- Rb2Pd3S4 (space group Fmmm): r2SCAN with spin–orbit coupling (remark: The undoped crystal's own electrons and holes change the coefficient by 10 μV/K or more up to 10¹⁸ per cm³ at 900 K, and the second set's often at heavier doping and lower temperature too. Those values hang on the gap, and on giving electrons and holes the same relaxation time. r2SCAN usually makes a gap too narrow. HSE06 gives these bands a gap of 2.20 eV) undoped Seebeck coefficient (a, 900 K) -558 μV/K, undoped Seebeck coefficient (b, 900 K) -701 μV/K, undoped Seebeck coefficient (c, 900 K) -643 μV/K
- orthorhombic ordered GeTe0.5Se0.5 (space group Pmc2_1): HSE06 with spin–orbit coupling undoped Seebeck coefficient (a, 300 K) 64 μV/K, undoped Seebeck coefficient (a, 600 K) 114 μV/K, undoped Seebeck coefficient (a, 900 K) 116 μV/K, undoped Seebeck coefficient (b, 600 K) 79 μV/K, undoped Seebeck coefficient (b, 900 K) 89 μV/K
- tetragonal BaPt2S3 (space group P4_12_12): r2SCAN with spin–orbit coupling (remark: The undoped crystal's own electrons and holes change the coefficient by 10 μV/K or more up to 10¹⁸ per cm³ at 900 K, and the second set's often at heavier doping and lower temperature too. Those values hang on the gap, and on giving electrons and holes the same relaxation time. r2SCAN usually makes a gap too narrow) undoped Seebeck coefficient (600 K) -259 μV/K, undoped Seebeck coefficient (900 K) -222 μV/K
- monoclinic ordered Mg0.5Hg0.5S (space group Cm): r2SCAN with spin–orbit coupling undoped Seebeck coefficient (900 K) -592 μV/K
- AuSbO3 (space group C2/m): HSE06 with spin–orbit coupling undoped Seebeck coefficient (third, 300 K) -271 μV/K, undoped Seebeck coefficient (third, 600 K) -154 μV/K, undoped Seebeck coefficient (third, 900 K) -118 μV/K
- monoclinic In2TeSe2 (space group C2/m): HSE06 with spin–orbit coupling undoped Seebeck coefficient (600 K) -341 μV/K, undoped Seebeck coefficient (900 K) -237 μV/K
- monoclinic YAgSn2Se4 (space group P2/m): r2SCAN with spin–orbit coupling (remark: The undoped crystal's own electrons and holes change the coefficient by 10 μV/K or more up to 10¹⁸ per cm³ at 600 K and up to 10¹⁹ at 900 K, and the second set's often at heavier doping and lower temperature too. Those values hang on the gap, and on giving electrons and holes the same relaxation time. r2SCAN usually makes a gap too narrow. HSE06 gives these bands a gap of 0.90 eV) undoped Seebeck coefficient (third, 600 K) 506 μV/K, undoped Seebeck coefficient (third, 900 K) 379 μV/K
- triclinic BiPd2O4 (space group P-1): HSE06 with spin–orbit coupling undoped Seebeck coefficient (third, 300 K) -524 μV/K, undoped Seebeck coefficient (third, 600 K) -346 μV/K, undoped Seebeck coefficient (third, 900 K) -268 μV/K
- hexagonal BaCuAs (space group P6_3/mmc): HSE06 with spin–orbit coupling undoped Seebeck coefficient (a, 300 K) 85 μV/K, undoped Seebeck coefficient (a, 600 K) 54 μV/K, undoped Seebeck coefficient (a, 900 K) 55 μV/K, undoped Seebeck coefficient (c, 300 K) -158 μV/K, undoped Seebeck coefficient (c, 600 K) -127 μV/K, undoped Seebeck coefficient (c, 900 K) -117 μV/K
- orthorhombic HgP2 (space group Pna2_1): r2SCAN with spin–orbit coupling undoped Seebeck coefficient (900 K) 49 μV/K
- SrCuP (space group P63/mmc): HSE06 with spin–orbit coupling undoped Seebeck coefficient (300 K) 229 μV/K, undoped Seebeck coefficient (600 K) 135 μV/K, undoped Seebeck coefficient (900 K) 99 μV/K
- NaZn4As3 (space group R-3m): r2SCAN with spin–orbit coupling (remark: The undoped crystal's own electrons and holes change the coefficient by 10 μV/K or more up to 10¹⁹ per cm³ at 600 K and up to 10²⁰ at 900 K, and the second set's often at heavier doping and lower temperature too. Those values, of which some even have their sign reversed, hang on the gap, and on giving electrons and holes the same relaxation time. r2SCAN usually makes a gap too narrow. HSE06 gives these bands a gap of 0.66 eV) undoped Seebeck coefficient (a, 300 K) -108 μV/K, undoped Seebeck coefficient (a, 600 K) -170 μV/K, undoped Seebeck coefficient (a, 900 K) -163 μV/K, undoped Seebeck coefficient (c, 300 K) -566 μV/K, undoped Seebeck coefficient (c, 600 K) -365 μV/K, undoped Seebeck coefficient (c, 900 K) -285 μV/K
- rhombohedral ordered Mg0.5Hg0.5Se (space group R3m): HSE06 with spin–orbit coupling undoped Seebeck coefficient (600 K) -614 μV/K, undoped Seebeck coefficient (900 K) -422 μV/K
- triclinic CsS3 (space group P-1): r2SCAN with spin–orbit coupling undoped Seebeck coefficient (best conducting, 900 K) -599 μV/K, undoped Seebeck coefficient (second, 900 K) 371 μV/K
- NbNiTe5 (space group Cmcm): HSE06 with spin–orbit coupling undoped Seebeck coefficient (c, 300 K) -8 μV/K, undoped Seebeck coefficient (c, 600 K) -16 μV/K, undoped Seebeck coefficient (c, 900 K) -26 μV/K
- trigonal SrZn2As2 (space group P-3m1): r2SCAN with spin–orbit coupling (remark: The undoped crystal's own electrons and holes change the coefficient by 10 μV/K or more up to 10¹⁹ per cm³ at 900 K, and the second set's often at heavier doping and lower temperature too. Those values hang on the gap, and on giving electrons and holes the same relaxation time. r2SCAN usually makes a gap too narrow. HSE06 gives these bands a gap of 1.05 eV) undoped Seebeck coefficient (300 K) -420 μV/K, undoped Seebeck coefficient (600 K) -275 μV/K, undoped Seebeck coefficient (900 K) -207 μV/K
- orthorhombic Na3AlAs2 (space group Ibam): r2SCAN with spin–orbit coupling undoped Seebeck coefficient (a, 900 K) -776 μV/K, undoped Seebeck coefficient (b, 900 K) -770 μV/K, undoped Seebeck coefficient (c, 900 K) -461 μV/K
- hexagonal K3As (space group P6_3/mmc): r2SCAN with spin–orbit coupling (remark: The undoped crystal's own electrons and holes change the coefficient by 10 μV/K or more up to 10¹⁹ per cm³ at 600 K and up to 10²⁰ at 900 K, and the second set's often at heavier doping and lower temperature too. Those values, of which some even have their sign reversed, hang on the gap, and on giving electrons and holes the same relaxation time. r2SCAN usually makes a gap too narrow. HSE06 gives these bands a gap of 0.71 eV; The holes are so heavy that they may hop rather than move in bands, which the calculation assumes) undoped Seebeck coefficient (600 K) -350 μV/K, undoped Seebeck coefficient (900 K) -234 μV/K
- ReGaSi (space group P4/nmm): HSE06 with spin–orbit coupling undoped Seebeck coefficient (300 K) 288 μV/K, undoped Seebeck coefficient (600 K) 90 μV/K, undoped Seebeck coefficient (900 K) 40 μV/K
- orthorhombic Ag2GeSe2S (space group Cmc2_1): HSE06 with spin–orbit coupling undoped Seebeck coefficient (a, 600 K) -369 μV/K, undoped Seebeck coefficient (a, 900 K) -258 μV/K, undoped Seebeck coefficient (b, 600 K) -734 μV/K, undoped Seebeck coefficient (b, 900 K) -474 μV/K, undoped Seebeck coefficient (c, 600 K) -784 μV/K, undoped Seebeck coefficient (c, 900 K) -520 μV/K
- orthorhombic YCuSnSeS2 (space group Cmcm): r2SCAN with spin–orbit coupling (remark: The undoped crystal's own electrons and holes change the coefficient by 10 μV/K or more up to 10¹⁸ per cm³ at 900 K, and the second set's often at heavier doping and lower temperature too. Those values hang on the gap, and on giving electrons and holes the same relaxation time. r2SCAN usually makes a gap too narrow) undoped Seebeck coefficient (600 K) -434 μV/K, undoped Seebeck coefficient (900 K) -308 μV/K
- Sr2CuGaO3S (space group P4/nmm): r2SCAN with spin–orbit coupling (remark: The undoped crystal's own electrons and holes change the coefficient by 10 μV/K or more up to 10¹⁸ per cm³ at 900 K, and the second set's often at heavier doping and lower temperature too. Those values hang on the gap, and on giving electrons and holes the same relaxation time. r2SCAN usually makes a gap too narrow. HSE06 gives these bands a gap of 2.05 eV) undoped Seebeck coefficient (600 K) -649 μV/K, undoped Seebeck coefficient (900 K) -449 μV/K
- tetragonal YBi2O4Cl (space group P4/mmm): r2SCAN with spin–orbit coupling undoped Seebeck coefficient (900 K) -586 μV/K
- GeTe (space group Pnma): HSE06 with spin–orbit coupling undoped Seebeck coefficient (300 K) -105 μV/K, undoped Seebeck coefficient (600 K) -75 μV/K, undoped Seebeck coefficient (900 K) -72 μV/K
- rhombohedral CaLaBiTe (space group R3m): r2SCAN with spin–orbit coupling (remark: The undoped crystal's own electrons and holes change the coefficient by 10 μV/K or more up to 10¹⁹ per cm³ at 300 K, up to 10¹⁹ at 600 K and up to 10²⁰ at 900 K, and the second set's often at heavier doping and lower temperature too. Those values, of which some even have their sign reversed, hang on the gap, and on giving electrons and holes the same relaxation time. r2SCAN usually makes a gap too narrow. HSE06 gives these bands a gap of 0.14 eV) undoped Seebeck coefficient (a, 300 K) -101 μV/K, undoped Seebeck coefficient (a, 600 K) -95 μV/K, undoped Seebeck coefficient (a, 900 K) -91 μV/K, undoped Seebeck coefficient (c, 300 K) -170 μV/K, undoped Seebeck coefficient (c, 600 K) -128 μV/K, undoped Seebeck coefficient (c, 900 K) -115 μV/K
- tetragonal BaYSe2F (space group P4/mmm): r2SCAN with spin–orbit coupling undoped Seebeck coefficient (900 K) -292 μV/K
- rhombohedral Bi2S3 (space group R-3c): HSE06 with spin–orbit coupling undoped Seebeck coefficient (600 K) 378 μV/K, undoped Seebeck coefficient (900 K) 249 μV/K
- monoclinic AgAuTeSe3 (space group P2_1/m): r2SCAN with spin–orbit coupling (remark: The undoped crystal's own electrons and holes change the coefficient by 10 μV/K or more up to 10¹⁹ per cm³ at 300 K, up to 10²⁰ at 600 K and up to 10²⁰ at 900 K, and the second set's often at heavier doping and lower temperature too. Those values hang on the overlap, and on giving electrons and holes the same relaxation time. r2SCAN can close a real gap. HSE06 gives these bands a gap of 0.28 eV) undoped Seebeck coefficient (third, 300 K) 27 μV/K, undoped Seebeck coefficient (third, 600 K) 44 μV/K, undoped Seebeck coefficient (third, 900 K) 52 μV/K
- C40 CrSi2 (space group P6_222): HSE06 with spin–orbit coupling undoped Seebeck coefficient (a, 900 K) -137 μV/K, undoped Seebeck coefficient (c, 900 K) 601 μV/K
- tetragonal Ba3In2O5Te (space group P4/mmm): r2SCAN with spin–orbit coupling (remark: The undoped crystal's own electrons and holes change the coefficient by 10 μV/K or more up to 10¹⁹ per cm³ at 300 K, up to 10²⁰ at 600 K and up to 10²⁰ at 900 K, and the second set's often at heavier doping and lower temperature too. Those values, of which some even have their sign reversed, hang on the gap, and on giving electrons and holes the same relaxation time. r2SCAN usually makes a gap too narrow. HSE06 gives these bands a gap of 0.42 eV) undoped Seebeck coefficient (a, 600 K) -19 μV/K, undoped Seebeck coefficient (a, 900 K) -20 μV/K, undoped Seebeck coefficient (c, 300 K) -184 μV/K, undoped Seebeck coefficient (c, 600 K) -173 μV/K, undoped Seebeck coefficient (c, 900 K) -166 μV/K
- tetragonal AlPSe4 (space group P-42c): r2SCAN with spin–orbit coupling undoped Seebeck coefficient (a, 900 K) -453 μV/K, undoped Seebeck coefficient (c, 900 K) -385 μV/K
- orthorhombic Rb3Au7 (space group Cmmm): HSE06 with spin–orbit coupling undoped Seebeck coefficient (c, 300 K) -4 μV/K, undoped Seebeck coefficient (c, 600 K) -7 μV/K, undoped Seebeck coefficient (c, 900 K) -7 μV/K